DFT results

vdW-DF gives SnGe2C (No. 156) a unit cell volume of 88.01 Å³ and a number of atoms in the cell of 4. vdW-DF3-opt2 predicts that MoTe2 (molybdenum(IV) telluride) (No. 187) has a unit-cell volume of 83.78 Å³, a number of atoms in the cell of 3 and a volume per atom of 27.93 Å³. DFT (r2SCAN) gives Zn2SnSiP4 (No. 82) a unit-cell volume of 331.2 Å³, a number of formula units Z of 2 and a volume per atom of 20.70 Å³. DFT (PBEsol) gives beta-elemental tin a unit cell volume (4 atoms) of 107.4 Å³.